Computed values

film of tetragonal AgAlSe2(103) on tetragonal AgGaS2(103), fit 2 | r²SCAN+rVV10 (remark: not checked against measurements) | ΔE_v (AgAlSe2 relative to AgGaS2) 0.15 eV | ΔE_c (AgAlSe2 relative to AgGaS2) 0.35 eV
film of zinc-blende ZnTe(110) on tetragonal AlInAs2(100) [zincblende (110)], fit 3 | r²SCAN+rVV10 with dielectric-dependent hybrid r²SCAN band edges (remark: this method missed its lab check) | ΔE_v (ZnTe relative to AlInAs2) -0.11 eV | ΔE_c (ZnTe relative to AlInAs2) 0.60 eV
film of tetragonal PbTiO3(100) on orthorhombic SrHfO3(010) | r²SCAN+rVV10 with HSE06 band edges | ΔE_v (PbTiO3 relative to SrHfO3) 1.24 eV | ΔE_c (PbTiO3 relative to SrHfO3) -1.65 eV
film of cubic C(100) on cubic LiCl(100) | r²SCAN+rVV10 with HSE06 band edges | ΔE_v (C relative to LiCl) 1.54 eV | ΔE_c (C relative to LiCl) -1.05 eV
film of orthorhombic K2PtS2(011) on rhombohedral KLaO2(10-14) | r²SCAN+rVV10 with HSE06 band edges | ΔE_v (K2PtS2 relative to KLaO2) 1.15 eV | ΔE_c (K2PtS2 relative to KLaO2) -1.57 eV
film of cubic Li3Sb(110) on cubic GaAs(110) | r²SCAN+rVV10 with HSE06 band edges | ΔE_v (Li3Sb relative to GaAs) 0.195 eV | ΔE_c (Li3Sb relative to GaAs) -0.0824 eV
I4/mmm Ba4As2O(001) on Cmcm CsCuO(100) | r²SCAN+rVV10 with HSE06 band edges | ΔE_v (Ba4As2O relative to CsCuO) 1.31 eV | ΔE_c (Ba4As2O relative to CsCuO) 0.256 eV
film of trigonal MgCl2(0001) on rhombohedral LiRhO2(0001) | r²SCAN+rVV10 with HSE06 band edges | ΔE_v (MgCl2 relative to LiRhO2) -5.09 eV | ΔE_c (MgCl2 relative to LiRhO2) -1.47 eV
film of orthorhombic LaYO3(100) on rock-salt NiO(100) | r²SCAN+rVV10 with HSE06 band edges | ΔE_v (LaYO3 relative to NiO) -0.77 eV | ΔE_c (LaYO3 relative to NiO) 0.96 eV
film of cubic InP(100) on tetragonal CdSnAs2(100), fit 3 | r²SCAN+rVV10 with dielectric-dependent hybrid r²SCAN band edges (remark: not checked against measurements) | ΔE_v (InP relative to CdSnAs2) -0.51 eV | ΔE_c (InP relative to CdSnAs2) 0.83 eV
film of rock-salt KF(100) on rhombohedral RbLaO2(10-14) | r²SCAN+rVV10 with HSE06 band edges | ΔE_v (KF relative to RbLaO2) -3.47 eV | ΔE_c (KF relative to RbLaO2) 0.186 eV
film of cubic InP(110) on tetragonal AgInSe2(110) | r²SCAN+rVV10 (remark: not checked against measurements) | ΔE_v (InP relative to AgInSe2) -0.10 eV | ΔE_c (InP relative to AgInSe2) 0.61 eV
film of cubic SrF2(110) on hexagonal MoSe2(0001) | r²SCAN+rVV10 with HSE06 band edges | ΔE_v (SrF2 relative to MoSe2) -3.30 eV | ΔE_c (SrF2 relative to MoSe2) 4.37 eV
film of cubic ZnSe(110) on orthorhombic NdGaO3(100), fit 2 | r²SCAN+rVV10 with HSE06 band edges (remark: 4f levels left out) | ΔE_v (ZnSe relative to NdGaO3) 2.78 eV | ΔE_c (ZnSe relative to NdGaO3) -0.552 eV
film of cubic GaSb(110) on cubic Si(110), fit 2 | r²SCAN+rVV10 with HSE06 band edges | ΔE_v (GaSb relative to Si) 0.309 eV | ΔE_c (GaSb relative to Si) -0.192 eV [measured: the interface of Si with GaSb: valence band offset = 0.05 eV (in size, photoemission), conduction band offset = 0.49 eV (in size, (110) face, amorphous Si on GaSb(110), staggered gaps, photoemission)]
film of TiO2(110) [P4_2/mnm] on hexagonal GdInO3(10-10) | r²SCAN+rVV10 with HSE06 band edges (remark: 4f levels left out) | ΔE_v (TiO2 relative to GdInO3) -0.12 eV | ΔE_c (TiO2 relative to GdInO3) -0.28 eV
R-3m NiBr2(0001) on Fm-3m Cs2TeBr6(111) | r²SCAN+rVV10 with HSE06 band edges | ΔE_v (NiBr2 relative to Cs2TeBr6) -0.97 eV | ΔE_c (NiBr2 relative to Cs2TeBr6) -0.12 eV
F-43m AlAs(110) on Pnma SrZrO3(001) | r²SCAN+rVV10 with HSE06 band edges | ΔE_v (AlAs relative to SrZrO3) 3.45 eV | ΔE_c (AlAs relative to SrZrO3) 0.13 eV
film of cubic MgS(100) on tetragonal ZnGa2S4(100) | r²SCAN+rVV10 with HSE06 band edges | ΔE_v (MgS relative to ZnGa2S4) 2.32 eV | ΔE_c (MgS relative to ZnGa2S4) 2.58 eV
film of hexagonal InN(11-20) on lorándite TlAsS2(001) | r²SCAN+rVV10 with HSE06 band edges | ΔE_v (InN relative to TlAsS2) -0.54 eV | ΔE_c (InN relative to TlAsS2) -2.02 eV
film of orthorhombic GeS(001) on cubic InSb(110) | r²SCAN+rVV10 with HSE06 band edges | ΔE_v (GeS relative to InSb) -0.30 eV | ΔE_c (GeS relative to InSb) 1.30 eV
film of orthorhombic KCuO2(010) on orthorhombic AlInN2(010) [wurtzite (10-10)] | r²SCAN+rVV10 with HSE06 band edges | ΔE_v (KCuO2 relative to AlInN2) 0.17 eV | ΔE_c (KCuO2 relative to AlInN2) 0.60 eV
film of TiO2(101) [I4_1/amd] on trigonal La2O3(0001) | r²SCAN+rVV10 with HSE06 band edges | ΔE_v (TiO2 relative to La2O3) -0.592 eV | ΔE_c (TiO2 relative to La2O3) -2.27 eV
film of tetragonal SrO2(001) on cubic HfO2(110) | r²SCAN+rVV10 with HSE06 band edges | ΔE_v (SrO2 relative to HfO2) 0.32 eV | ΔE_c (SrO2 relative to HfO2) -0.40 eV